Calculated properties

Calculations on Y3RuN (Cmcm) with DFT-r2SCAN yield a free-carrier plasma frequency of 2.28 eV, an rms Fermi velocity ⟨v_F²⟩^(1/2) of 3.14 ×10⁵ m/s, a product of electrical resistivity ρ and carrier mean free path λ of 31.4 ×10⁻¹⁶ Ω m², a minimum plasma frequency of 1.40 eV, a maximum Drude plasma frequency of 2.79 eV and a ρ0λ along the best axis of 23.0 ×10⁻¹⁶ Ω m². Calculations on GaP0.1875Sb0.8125/AlAs0.375Sb0.625 on InP(110) with HSE06+SOC yield a barrier height for electrons going from GaP0.1875Sb0.8125 to AlAs0.375Sb0.625 of -0.037 eV, a barrier height for holes going from GaP0.1875Sb0.8125 to AlAs0.375Sb0.625 of 0.549 eV, a calculated band gap Eg of GaP0.1875Sb0.8125 of 0.768 eV and a calculated band gap Eg of AlAs0.375Sb0.625 of 1.280 eV.